{"formula": "orthorhombic CoPt2Sc3", "sg": "Cmmm", "xc": "DFT-r2SCAN", "mean Bader basin volume V_Bader of Sc [Å³]": 10.3, "mean Bader basin volume V_Bader of Co [Å³]": 19.9, "mean Bader basin volume V_Bader of Pt [Å³]": 25.9}
{"formula": "orthorhombic MgNiSn", "sg": "Pnma", "xc": "DFT-r2SCAN", "mean Bader basin volume V_Bader of Mg [Å³]": 6.7, "mean Bader basin volume V_Bader of Ni [Å³]": 18.4, "mean Bader basin volume V_Bader of Sn [Å³]": 30.4}
{"formula": "tetragonal Pt6ScV", "sg": "P4/mmm", "xc": "DFT-r2SCAN", "mean Bader basin volume V_Bader of Sc [Å³]": 9.1, "mean Bader basin volume V_Bader of V [Å³]": 9.2, "mean Bader basin volume V_Bader of Pt [Å³]": 17.3}
{"formula": "monoclinic Bi2GaO5", "sg": "C2/c", "xc": "DFT-r2SCAN", "mean Bader basin volume V_Bader of Bi [Å³]": 18.1, "mean Bader basin volume V_Bader of Ga [Å³]": 9.2, "mean Bader basin volume V_Bader of O [Å³]": 15.7}